Computed values

r2SCAN+U gives potassium hexafluoronickelate(III) in I4/m a density of states effective mass for electrons of 13 m_0, a N_c at 300 K of 1.2e+21 per cm³, an E(next same-spin CB) − E(lowest CB) of 1.46 eV, a hole effective mass m_h* of 4.5 m_0, a valence band DOS mass of 10 m_0 and an effective DOS N_v (T = 300 K) of 8.4e+20 per cm³.
r²SCAN predicts that CuScS2 in R3m has a density of states effective mass for electrons of 3.3 m_0, a N_c at 300 K of 1.5e+20 per cm³, an energy separation to the next conduction band of 1.77 eV, a hole effective mass m_h* of 0.76 m_0, a valence band DOS mass of 1.2 m_0 and an effective DOS N_v (T = 300 K) of 3.4e+19 per cm³.